DFT results

- BaYCu₁₀ in Pmmm, orthorhombic: phonons alone in r2SCAN, at 300 K mean free path of electrons at 300 K in r2SCAN, with any correction for spin-orbit coupling 8.2 nm, phonon-limited resistivity at 300 K in r2SCAN, with any correction for spin-orbit coupling 17.79 μΩ cm
- SrNi2(PO4)2 in P-1: r2SCAN+U bulk over shear modulus 1.89, longitudinal sound speed 5.92 km/s, transverse sound speed 3.30 km/s, mean sound speed 3.67 km/s, Debye temperature 484 K, minimum lattice thermal conductivity 1.4 W/(m K)
- BaZnPF in P4/nmm, tetragonal, zinc vacancy, in the growth that favours it most: r2SCAN with HSE06 band edges formation energy with Fermi level at valence band top (charge +2) 1.66 eV, formation energy with Fermi level at valence band top (charge +1) 2.70 eV, formation energy with Fermi level at valence band top (charge 0) 1.92 eV, formation energy with Fermi level at valence band top (charge -2) 2.43 eV
- Sr₃Rh₂Zn₂ in Pbcm, orthorhombic: DFT (r2SCAN) states at the Fermi level per eV per atom of its element (Sr 4d) 0.40, states at the Fermi level per eV per atom of its element (Rh 4d) 0.39, states at the Fermi level per eV per atom of its element (Zn 3d) 0.009
- ZrTiTe₄ in P2/m, monoclinic: HSE06+D3(BJ) calculated band gap 0.0 eV
- Ag₈Sb in I4/mmm, tetragonal, (100) face, 4.3 Å film: DFT (r2SCAN) mean distance to the nearest neighbour 2.794 Å, distance between the film's outermost nuclei 2.770 Å, shortest distance between two atoms 2.753 Å
- Ni₅SbSe₂ in I4/mmm, tetragonal: r2SCAN+rVV10 states at Fermi level with spin-orbit coupling 0.66 per eV per atom
- KAuTe in Pmma, orthorhombic: r2SCAN + spin-orbit coupling valence spin splitting 0.00 meV, valence spin splitting coefficient α 0.00 eV Å, conduction spin splitting 0.00 meV, conduction spin splitting coefficient α 0.00 eV Å
- CsPb₂CrBr₈ in P1̄, triclinic: r2SCAN+U+rVV10 shifted to the HSE06 gap onset of direct absorption at 1 per μm 3.12 eV, calculated onset above band gap 0.15 eV, onset of direct absorption at 10 per μm 3.58 eV, direct absorption at 589 nm 0.00 per μm, efficiency of an ideal solar cell 0.5 μm thick by direct absorption 3.3 %
- In₂Al₆As₇Sb in P3m1, trigonal: DFT-LDA (remark: doubtful: it includes the strain energy of another functional's geometry) formation energy -0.3 eV/atom
- tetrapalladium sulfide in P4̄2₁c, tetragonal: DFT (r2SCAN) electrons per atom (filled shells, Pd 4d) 9.3, band centre from the Fermi level (filled shells, Pd 4d) -2.58 eV, electrons per atom (filled shells, S 3p) 4.2, band centre from the Fermi level (filled shells, S 3p) -6.36 eV
- scheelite-type SrZnF₄, strontium vacancy: r2SCAN with HSE06 band edges unpaired electrons (charge 0) 0.00, unpaired electrons (charge -1) 1, unpaired electrons (charge -2) 0.00